DFT results

DFT (LDA) predicts that a (110)-oriented surface of CsSnS$_{3}$ in P-1 (14.4 Å film) has a surface electron affinity of 3.49 eV.
DFT (r2SCAN) predicts that HfRh$_{6}$In$_{5}$ in Cmmm has a unscreened plasma energy of free electrons of 3.88 eV, a least unscreened plasma energy over polarisations of 3.06 eV, a lowest plasmon of 12.42 eV, a sunlight absorbed by an opaque piece of 47 %, a daylight through a 10 nm film of 25 % and a width of hyperbolic range of 0.00 eV.
DFT (r2SCAN) gives Cs$_{6}$Au$_{2}$O in P2$_{1}$/c a states at the Fermi level per eV per atom of its element (Au 5d) of 0.005 and a states at the Fermi level per eV per atom of its element (O 2p) of 0.12.
DFT (r2SCAN) predicts that Y$_{4}$ScRu$_{5}$ in P4/mmm has a nearest neighbours (Sc–Ru) of 2.82 Å and a nearest neighbours (Y–Ru) of 2.92 Å.
DFT (r2SCAN) gives Mg$_{3}$Ga$_{2}$O$_{6}$ in R3m (remark: doubtful) a hole mass (harmonic mean over directions) of 2.624 m_e.
r2SCAN+rVV10 gives Ir(001) on ReB2(10−10) (rhenium diboride structure) a work of separation of 5.83 J/m², a work of adhesion (at most twice the metal's surface energy) of 5.83 J/m², a contact angle of 50 degrees and a spacing of 1.88 Å.
DFT (r2SCAN) gives Sc$_{2}$MoInC in P4/mmm a states at the Fermi level per eV per atom of its element (Sc 3d) of 0.36, a states at the Fermi level per eV per atom of its element (Mo 4d) of 1.23, a states at the Fermi level per eV per atom of its element (In 5s) of 0.014, a states at the Fermi level per eV per atom of its element (In 5p) of 0.098 and a states at the Fermi level per eV per atom of its element (C 2p) of 0.064.
r2SCAN+rVV10 predicts that hexagonal Ti$_{2}$AlC(0001) on cubic RbAu(110) has a shortest distance across of 2.61 Å and an interface dipole of 2.41 eV.
hybrid DFT (HSE06) predicts that K$_{2}$CeSc$_{2}$S$_{6}$ in C2/m has a calculated band gap of 2.44 eV.
DFT (r2SCAN) gives CaPO3 in P21/c a mean Bader charge (Ca) of 1.66 e, a mean Bader charge (P) of 3.03 e and a mean Bader charge (O) of -1.56 e.
DFT (r2SCAN) predicts that Pb$_{4}$Y$_{3}$BiO$_{14}$ in R-3m has a nearest neighbours (Pb–O) of 2.15 Å, a nearest neighbours (Y–O) of 2.30 Å and a nearest neighbours (Bi–O) of 2.39 Å.
r2SCAN+U predicts that CsFe(CO3)2 in R-3 has a distance to the next valence band of its spin of 0.04 eV.
DFT (r2SCAN) gives Th3Co2Si3 in Cmcm a bulk modulus of 115 GPa.
DFT (r2SCAN) gives CrRh in Pmma an elastic constant (C11) of 333 GPa, an elastic constant (C12) of 78.8 GPa, an elastic constant (C13) of 99.4 GPa, an elastic constant (C22) of 321 GPa, an elastic constant (C23) of 123 GPa and an elastic constant (C33) of 336 GPa.
DFT (r2SCAN) gives ZnGe(SO$_{4}$)$_{3}$ in R3c a largest Pockels coefficient of 0.62 pm/V, a largest n3r of 2.76 pm/V and a largest n3r over the permittivity along the field of 0.37 pm/V.
r2SCAN+U shifted to the HSE06 gap predicts that CaY$_{3}$Ti$_{4}$O$_{12}$ in P1 has a refractive index at long wavelengths of 2.29, an electronic permittivity of 5.23, a refractive index at 589 nm of 1.76, a birefringence at long wavelengths of 0.101, a birefringence at 589 nm of 1.064 and an onset of direct absorption at 1 per μm of 1.78 eV.
DFT (r2SCAN) predicts that SrNi2Ge2 in I4/mmm has a permittivity at 633 nm (ε1) of 2.0 and a permittivity at 633 nm (ε2) of 9.3.
r2SCAN+rVV10 predicts that Fm-3m Al(111) on I41/a CaWO4(101) has a shortest distance across of 1.91 Å and an interface dipole of 1.73 eV.
DFT (r2SCAN) gives WH$_{2}$ in P6$_{3}$mc a density of 14.75 g/cm³, an energy above competing phases of 284 meV/atom, a cohesive energy of 3.93 eV/atom and a states at Fermi level of 0.23 per eV per atom.
DFT (r2SCAN) predicts that CaSiO$_{3}$ in C2/m has an electron mass (at 13° from a) of 0.46 m_e, an electron mass (along b) of 0.52 m_e and an electron mass (at 13° from the normal to the ab plane) of 0.53 m_e.
r2SCAN+rVV10 gives orthorhombic CuCeSrTe3 in Cmcm, No. 63 a calculated band gap of 0.68 eV.
r2SCAN+U predicts that LiAgMoCl6 in P-31c has an effective density of valence states at 300 K of 1.3e+20 per cm³, a distance to the next valence band of its spin of 0.00 eV and a distance to the valence top of the other spin of 0.25 eV.
DFT (r2SCAN) predicts that Bi$_{4}$Cu$_{4}$Se$_{9}$ in Pnma has a band centre from the valence band top (filled shells, Se 4p) of -3.33 eV.
DFT (r2SCAN) gives CaLa2Ga in Cmcm a field gradient Vzz (Ca) of 2.00 ×10²¹ V/m², a field gradient's asymmetry (Ca) of 0.08, a quadrupole coupling size (Ca) of 1.97 MHz, a highest NQR line (Ca) of 0.422 MHz, a field gradient Vzz (La) of 6.24 ×10²¹ V/m² and a field gradient's asymmetry (La) of 0.28.
r2SCAN+rVV10 gives hexagonal NbN(10-11) on cubic Ca$_{3}$BiN(110) a shortest distance across of 2.01 Å and an interface dipole of 3.04 eV.
r2SCAN+U predicts that Mn2NbV3O12 in C2/m has an electrons per atom (filled shells, O 2p) of 4.8 and a band centre from the valence band top (filled shells, O 2p) of -3.90 eV.
PET-OMat-S (machine-learned potential) gives Ru$_{2}$NiAl$_{3}$ in P-3m1 (at 2.5 GPa) a lowest optical phonon at the zone centre (negative if imaginary) of 185.1 cm⁻¹.
DFT (PBEsol) predicts that Hf$_{3}$NH$_{4}$ in R-3m has a density of 12.49 g/cm³, an energy above competing phases of 1 meV/atom and a states at Fermi level of 0.30 per eV per atom.
DFT (PBEsol) gives Cs2CaZn2S4 in C2/m a mean electron mass of 0.28 m_e.
Boltzmann equation in r2SCAN gives HfTeO$_{5}$ in C2/c a share of the lattice thermal conductivity that is tunnelling between modes at 300 K by the Boltzmann equation in r2SCAN of 3.96 %, a ratio of the best direction's lattice thermal conductivity to the worst's at 300 K by the Boltzmann equation in r2SCAN of 2.48, a lattice thermal conductivity in its worst direction at 300 K by the Boltzmann equation in r2SCAN of 8.08 W/(m K), a mean width of the phonons, as a share of their frequency, at 300 K by the Boltzmann equation in r2SCAN of 1.54 % and a mean lattice thermal conductivity in r2SCAN at 300 K of 12.5 W/(m K).
DFT (r2SCAN) predicts that Pt$_{2}$RhIn in P4/mmm has a volume of 15.8 Å³/atom.
DFT (r2SCAN) predicts that SrCa$_{2}$Ag$_{2}$Sn$_{2}$ in R-3m has an absorption of a small sphere in water (400 to 700 nm) of 13 μm²/μm³ and an absorption of a small sphere in water (700 to 1350 nm) of 2.1 μm²/μm³.